GaIn5Te4 (No. 12) | MACE-MPA-0 (machine-learned potential) | unit-cell volume 617.8 Å³ | number of atoms in the cell 20
AlIr2Ti (No. 139) | r2SCAN | unit cell volume (Z = 2) 113.9 Å³ | volume per atom 14.24 Å³